Computed values

| compound | space group | system | theory | remark | result | measured |
|---|---|---|---|---|---|---|
| Ta4NbRu3 | P4/mmm | - | r2SCAN | - | perceptual lightness L* 83; colour parameter a* 0.00; color parameter b* 2; CIE 1976 a,b chroma 2 | - |
| zinc blende ZnSe | - | - | r2SCAN | - | Zn 3d electron count per atom (filled states) 10; centroid of the occupied Zn 3d PDOS (E_VBM = 0) -6.40 eV; Se 4p electron count per atom (filled states) 5.2; centroid of the occupied Se 4p PDOS (E_VBM = 0) -2.48 eV | - |
| Mo12Sc7AuO48 | P1, no. 1 | - | r2SCAN | - | formation energy -2.50 eV atom⁻¹ | - |
| Rh2YB2 | Fddd, no. 70 | - | PBEsol | - | lowest zone-center optical phonon frequency (negative if imaginary) 93.25 cm^-1 | - |
| C7H12Cl6N6O6 | C2 | - | r2SCAN+rVV10 | - | energy above the convex hull 134 meV per atom; cohesive energy E_c 4.25 eV atom⁻¹; ρ 1.90 g/cm3 | - |
| AgIn2Te3I | Cm | (010) surface, 8.9 Å film | r2SCAN | - | calculated minimum direct energy gap 1.351 eV | - |
| ZnGeF6 | P-31c | at 300 K | r2SCAN | - | frequency at 50% cumulative lattice thermal conductivity 58 cm^-1; frequency at 90% cumulative lattice thermal conductivity 159 cm^-1 | - |
| Ir on diamond(110) | - | - | r2SCAN | - | areal energy density of the interface 4.18 J m⁻² | - |
| IrRhLu2 | Fm-3m, no. 225 | - | r2SCAN | - | position of the reflectivity dip 440 nm; reflectivity at the dip 24 % | - |
| U3Na2Se8 | C2/m, no. 12 | - | r2SCAN+rVV10 | - | energy above the convex hull 86 meV per atom; cohesive energy E_c 4.56 eV atom⁻¹; ρ 5.80 g/cm3; spin-orbit-corrected formation energy per atom -1.356 eV atom⁻¹ | - |
| PtIrTe4 | P2/m | - | r2SCAN+rVV10 | - | unscreened Drude plasma energy 4.15 eV; smallest eigenvalue of the unscreened plasma frequency tensor 3.34 eV; lowest-energy plasmon 19.34 eV; solar absorptance α_s (opaque) 45 %; visible light transmittance of a 10 nm film 21 %; energy width ΔE of the hyperbolic window 0.00 eV | - |
| Al4CuSc | P4/mmm, no. 123 | (116) surface plane | r2SCAN | - | γ_surf 1.30 J m⁻² | - |
| YSO | Cmce | - | PET-MAD-S 1.6+D3(BJ) (machine-learned potential) | - | lowest zone-center optical phonon frequency (negative if imaginary) 118.3 cm^-1; direction-averaged lattice contribution to the thermal conductivity at room temperature 6.888 W/m-K; average κ_L at room temperature (isotopically pure) 6.910 W/m-K | - |
| Al2Au2STeSe2 | C2, no. 5 | - | MS0 | - | cell volume per atom 24.6 A^3/atom | - |
| Gd6IrO12 | R-3 | neutral O vacancy, site 18f at 0.03 0.22 0.4, O-rich | r2SCAN | - | unrelaxed formation energy E_f 4.94 eV | - |
| Fe4P3O12 | C2/c, no. 15 | - | r2SCAN+U shifted to the HSE06 gap | - | calculated optical absorption onset relative to E_g 0.02 eV; direct optical absorption onset E_onset at 10 μm⁻¹ 0.94 eV; optical absorption coefficient for vertical transitions at a wavelength of 589 nm 0.052 per μm | - |
| W4Nb | C2/m, no. 12 | - | r2SCAN | metallic, and in good metals electrons carry most of the heat | Pugh's ratio B/G 2.16; longitudinal acoustic velocity 5.25 km/s; transverse sound velocity 2.81 km/s; average sound velocity 3.14 km/s; Debye temp. 369 K; minimum lattice thermal conductivity 0.94 W/m-K | - |
| Ta8Mo | I4/mmm | - | r2SCAN | - | total DOS at the Fermi energy calculated with SOC 1.14 per eV per atom | - |
| AlAgZr2 | P4/mmm, no. 123 | +0.5% uniaxial deformation along [110] | PBEsol | doubtful: the average over energy may be far from the value at the Fermi level itself, and can even change the other way | density of states N(E) averaged over approximately E_F ± 0.2 eV 0.790 states/eV per atom | - |
| Pt4Rh3Cr2 | C2/m, no. 12 | (100) surface plane, slab thickness = 8.1 Å | vdW-DF-cx | not the ground state; doubtful | net magnetization 0.40 Bohr magnetons per atom | - |
| BiPbO2At | I4mm, no. 107 | - | r2SCAN | - | m_e* (DOS) 0.56 mₑ; effective density of states at the conduction band edge at room temperature 1e+19 per cm³; energy difference between the first and second conduction bands 1.94 eV; effective mass of holes 0.62 mₑ; density-of-states mass m_d* for holes 3.7 mₑ; VB effective density of states at room temperature 1.8e+20 per cm³ | - |
| half-Heusler NiMnSb | - | - | PBE0 | - | calculated band gap 0.00 eV | band gap = 0 eV (C1_b half-Heusler, metallic, no gap) |
| SnS monolayer contacted by V(100) | - | - | r2SCAN+rVV10 | the sheet didn't stay whole | unrelaxed work of separation W_sep 5.18 J m⁻²; contact work function 3.97 eV; vacuum level with the sheet relative to that without it 0.431 eV | - |
| ScYF6 | Fm-3m, no. 225 | - | r2SCAN | - | cell volume per atom 18.4 A^3/atom | - |